Simulation summary

formula  space group  functional  mass density [g/cm3]  E<sub>coh</sub> [eV/atom]  Fermi-level density of states [per eV per atom]
KNaMn4As4  P4/mmm  DFT (r2SCAN)  4.50  3.22  0.25